Simulation summary

1. monoclinic As₃Mg₂PSn₂ (C2), nickel at an interstitial site: r2SCAN+rVV10 binding energy of one added Ni atom -1.03 eV, volume that one added Ni atom takes up 4.6 Å³, change of the cell's net moment with one Ni atom added 0.00 μB